First-principles data

* tetragonal MoPd4Au3 in I4/mmm: PET-OMat-S (machine-learned potential) Debye temperature from elastic constants 256.1 K
* InAl2P3 in Imm2: PET-OMAD-S (machine-learned potential) Debye temperature from elastic constants 394.9 K
* rhombohedral Sr2PdPt in R3m: HSE06 Debye temperature from elastic constants 129.2 K
* orthorhombic Sc2ZrN3 in Immm: HSE06 Debye temperature from elastic constants 847.4 K
* orthorhombic YAgTeSe in Cmm2: MACE-MPA-0 (machine-learned potential) Debye temperature from elastic constants 205.8 K
* orthorhombic VHf2WC4 in Pmmm: GGA-PBEsol Debye temperature from elastic constants 601.8 K
* cubic Ba2SrSeO6 in Fm-3m: GGA-PBEsol Debye temperature from elastic constants 413.5 K
* WRu2Ga in P4/mmm: r²SCAN Debye temperature from elastic constants 402.9 K
* MgTlSbCl6 in P312: GGA-PBEsol Debye temperature from elastic constants 147.3 K
* monoclinic SrPbHgO2Cl2 in Cm, with the lattice vectors of BaPbHgO2Cl2: HSE06 Debye temperature from elastic constants 131.1 K
* YZn2Ge in P4/mmm: HSE06 Debye temperature from elastic constants 352.6 K
* tetragonal MgPbP2 in I-42d: GGA-PBEsol Debye temperature from elastic constants 244.0 K
* cubic titanium trifluoride: GGA-PBEsol Debye temperature from elastic constants 544.0 K
* In2Ga2P3Sb in R3m: GGA-PBEsol Debye temperature from elastic constants 299.4 K
* orthorhombic Lu3ZrAs4 in Cmmm: GGA-PBEsol Debye temperature from elastic constants 322.6 K
* orthorhombic Ga2Al2B3P7 in Imm2: SevenNet-0 (machine-learned potential) Debye temperature from elastic constants 430.1 K
* rhombohedral ordered Hg0.25Mg0.75S in R3m: GGA-PBEsol Debye temperature from elastic constants 257.0 K
* rhombohedral Ba2AuAs in R3m: PET-OMAD-S (machine-learned potential) Debye temperature from elastic constants 136.3 K
* monoclinic Pb6SeTe5 in C2/m: GGA-PBEsol Debye temperature from elastic constants 187.1 K
* triclinic SrCuO4 in P-1: GGA-PBEsol Debye temperature from elastic constants 343.9 K
* hexagonal SrSi4O9 in P-6c2: GGA-PBEsol Debye temperature from elastic constants 669.4 K
* tetragonal TaRh2Zn in I4/mmm: HSE06 Debye temperature from elastic constants 376.7 K
* tetragonal PtPdGeSi in P4mm: r²SCAN Debye temperature from elastic constants 325.1 K
* TiZnAl in P-6m2: HSEsol Debye temperature from elastic constants 570.9 K
* TaNbP2 in Pmm2: HSE12s Debye temperature from elastic constants 505.3 K
* rhombohedral CaZnGa2 in R-3m: HSE06 Debye temperature from elastic constants 307.1 K
* monoclinic HfW3C4 in C2/m: GGA-PBEsol Debye temperature from elastic constants 537.2 K
* NaGeP in R3m: GGA-PBEsol Debye temperature from elastic constants 346.0 K
* orthorhombic Na3ClI2 in Imm2: GGA-PBEsol Debye temperature from elastic constants 76.16 K
* orthorhombic MoSn2 in Fddd: r²SCAN Debye temperature from elastic constants 338.3 K
* SrGe2Te3 in P-3m1: rVV10+SOC Debye temperature from elastic constants 235.8 K
* MoPtAu in Cmmm: HSE06 Debye temperature from elastic constants 297.3 K